DFT results

Formula; Space group; Theory; Remark; Result
chromium manganese nitride CrMn3N; No. 31; r²SCAN; metallic, and in good metals electrons carry most of the heat; "K/G 1.24; longitudinal sound velocity vL 5.52 km/s; vt 3.44 km/s; average sound speed v_avg 3.79 km/s; θ_Debye 487 K; amorphous limit of the lattice thermal conductivity 1.3 W m-1 K-1"
hafnium platinum bismuth antimonide Hf3Pt4Bi2Sb2; No. 121; r²SCAN; -; "shear modulus G 48.8 GPa; E-modulus 129 GPa; lateral contraction ratio ν 0.32; crystal density 12.6 g/cc; inverse volume compressibility 120 GPa; universal anisotropy index A^U 0.16"